DFT results

r2SCAN + spin-orbit coupling predicts that electron transport in Si2TeSe3 (No. 8) has a Seebeck coefficient at 300 K (doping 1e+18 per cm³) of -439 μV/K, a Seebeck coefficient at 300 K (doping 1e+19 per cm³) of -246 μV/K, a Seebeck coefficient at 300 K (doping 1e+20 per cm³) of -89 μV/K and a Seebeck coefficient at 300 K (doping 1e+21 per cm³) of -33 μV/K.

Experiment gives La2Se3 (cubic, I-43d) a formation enthalpy of -933 kJ/mol (298 K). PBEsol gives the lanthanum selenide La2Se3 (No. 12) a formation energy of -1.91 eV per atom.